Calculated properties

[r2SCAN+rVV10] C14H26CdN2O12 [P-1, #2]: n-type DOS effective mass = 7.5 m_e, CB effective density of states at room temperature = 5.2e+20 cm^-3, spacing of the two lowest CBs = 0.64 eV, effective mass of a hole (m*h) = 19 m_e, density of states effective mass of holes = 15 m_e, effective DOS Nv (T = 300 K) = 1.4e+21 cm^-3
[r2SCAN] NaZnHP2O7 [P-1]: maximum polar LO phonon wavenumber = 2341 1/cm
[r2SCAN] CuZr2S4 [Fd-3m], (111) surface, ending in half a plane of Zr over Cu: work function φ = 3.85 eV
[r2SCAN+U+rVV10] V2KBr8 [C2/m, #12]: absolute value of the nuclear quadrupole coupling constant of vanadium = 4.90 MHz, max. NQR freq. (V) = 1.04 MHz
[r2SCAN] ZrCuGa [P63/mmc], (11-24) surface: γ_surf = 1.72 J m⁻²
[r2SCAN+rVV10 shifted to the HSE06 gap] K2Cs2OCl2 [I4/mmm, #139]: calculated E_onset − Eg = 0.27 eV, energy at which direct absorption first reaches 10 per micrometre = 4.25 eV, α at 589 nm (direct transitions only) = 0.00 per μm, ideal solar cell efficiency for a 0.5 μm thick absorber with direct absorption only = 6.2 %
[r2SCAN with spin–orbit coupling] Pb4GeTe5 [I4, #79]: SOC-induced valence-band spin splitting = 140 meV, linear-in-k valence-band spin-splitting parameter = 3.3 eV Å, conduction band spin-splitting energy = 150 meV, conduction-band spin-splitting coefficient α = 3.5 eV Å
[HSE06] K2Ni(CO3)2·4H2O [P21/c, #14]: electronic dielectric constant = 2.36, refractive index = 1.54, birefringence = 0.074, below-bandgap Fresnel reflectance = 0.045, electronic polarizability = 16.7 Å³ per formula unit
[r2SCAN+rVV10] BaSe3 [Cmcm, #63]: E_f = -1.18 eV atom⁻¹
[r2SCAN] SrPdCuAs2 [P4/nmm]: absolute value of the nuclear quadrupole coupling constant of copper = 2.61 MHz, max. NQR freq. (Cu) = 1.30 MHz
[r2SCAN with spin–orbit coupling] AgCrSe2 [P63/mmc]: Se orbital moment for magnetization along the a axis = 0.002 Bohr magnetons
[r2SCAN+U] Ti4GdCa3O12 [Pm, #6]: plasma frequency = 1.79 eV, Fermi velocity vF (rms) = 2.99 ×10⁵ m/s, ρ·λ = 46.4 ×10⁻¹⁶ Ω m², plasma frequency along the direction where it is lowest = 1.63 eV, maximum Drude plasma frequency = 1.92 eV, resistivity scaling figure of merit ρλ for the best axis = 41.4 ×10⁻¹⁶ Ω m²